monoclinic OsPS (P21/c, #14) by DFT-PBE -> cell volume V 184.7 Å³, number of atoms in the cell 12
orthorhombic Au3Ga3Sn2 (Pmm2, #25) by PET-OMAD-S (machine-learned potential) -> cell volume V 175.6 Å³, number of atoms in the cell 8
trigonal Ga4NAs2P (P3m1, #156) by hybrid DFT (HSE06) -> cell volume V 154.0 Å³, number of formula units Z 1
hexagonal rhenium (Re) (P63/mmc, #194) by DFT (r2SCAN) -> cell volume V (4 atoms) 58.79 Å³
Mg2MnRh3 (Cmmm) by DFT (r2SCAN) -> cell volume V (24 atoms) 345.1 Å³
CoAgSn2 (P-3m1) by vdW-DF -> cell volume V 86.94 Å³, number of atoms in the cell 4
C6H12AgN2O8 (P-1) by rVV10 -> cell volume V (Z = 1) 267.9 Å³, volume per atom 9.239 Å³
cubic Mg3GaAs (Pm-3m, #221) by DFT-PBE -> cell volume V 128.7 Å³, number of formula units Z 1
tetragonal MgCu2TiTe4 (I-42m, #121) by DFT-PBEsol -> cell volume V 447.9 Å³, number of formula units Z 2, volume per atom 28.00 Å³
monoclinic MoNbCN (Pm, #6) by DFT-PBE -> cell volume V 86.38 Å³, number of atoms in the cell 8, volume per atom 10.80 Å³
cubic thorium dodecaboride (ThB12) (Fm-3m, #225) by DFT (r2SCAN) -> cell volume V (52 atoms) 438.9 Å³, volume per atom 8.440 Å³
monoclinic C4O6 (P21/c, #14) by rVV10 -> cell volume V 222.8 Å³, number of atoms in the cell 20
CaGeC2O6 (R-3) by MACE-MPA-0 (machine-learned potential) -> cell volume V (hexagonal axes) 380.1 Å³, number of formula units Z 3, volume per atom 12.67 Å³
D019 Fe3Ga (P63/mmc, #194) by DFT (r2SCAN) -> cell volume V (8 atoms) 97.60 Å³, volume per atom 12.20 Å³
cubic LaIn3 (Pm-3m, #221) by DFT-PBE -> cell volume V (Z = 1) 110.3 Å³, volume per atom 27.57 Å³
trigonal PdCuSn2 (P-3m1, #164) by DFT (r2SCAN) -> cell volume V (Z = 1) 77.28 Å³, volume per atom 19.32 Å³
monoclinic SiGe2 (Cm, #8) by hybrid DFT (HSE06) -> cell volume V (12 atoms) 262.6 Å³
pyrite-type platinum diphosphide by r²SCAN+rVV10 -> cell volume V (Z = 4) 186.4 Å³
monoclinic La5Pd2O12 (C2/m, #12) by DFT (r2SCAN) -> cell volume V (Z = 2) 582.2 Å³
Sr4CaO5 (I4/m) by MACE-MPA-0 (machine-learned potential) -> cell volume V (20 atoms) 337.6 Å³
orthorhombic ZrTiNbN3 (Imm2, #44) by hybrid DFT (HSE06) -> cell volume V 127.3 Å³, number of atoms in the cell 12
Pd3Au4 (Immm) by DFT-PBEsol -> cell volume V 222.1 Å³, number of formula units Z 2
hexagonal Sc4C2SbTe (P-6m2, #187) by DFT (r2SCAN) -> cell volume V (8 atoms) 145.0 Å³
TiSn2NbSe8 (P3m1) by rVV10 -> cell volume V 299.5 Å³, number of atoms in the cell 12, volume per atom 24.96 Å³
LuHBrI (P63mc) by rVV10 -> cell volume V (Z = 2) 188.7 Å³
UO3 (Pnma) by DFT (r2SCAN) -> cell volume V 290.4 Å³, number of atoms in the cell 16
L11 NiCu (R-3m, #166) by EAM (force field) -> cell volume V (hexagonal axes) 67.96 Å³, number of formula units Z 3, volume per atom 11.33 Å³
tetragonal Sr2ScBiO6 (I4/m, #87) by MACE-MPA-0 (machine-learned potential) -> cell volume V 286.3 Å³, number of formula units Z 2
BaZnCu2 (C2/m) by DFT (LDA) -> cell volume V (8 atoms) 163.4 Å³, volume per atom 20.42 Å³
SrMnGa3 (Pm-3m) by PBE0-1/3 -> cell volume V 112.4 Å³, number of formula units Z 1
trigonal GaAlNAs (P3m1, #156) by DFT-PBE -> cell volume V 68.46 Å³, number of formula units Z 1
orthorhombic Au4SnGeSb2 (Imma, #74) by hybrid DFT (HSE06) -> cell volume V (32 atoms) 708.2 Å³